First-principles data

DFT-PBE gives cubic Ga4As3P (space group P-43m) a unit cell volume of 183.7 Å³, a number of atoms in the cell of 8 and a volume per atom of 22.96 Å³.
BLYP predicts that cubic ruthenium (space group Im-3m) has a conventional cell volume (2 atoms) of 29.85 Å³.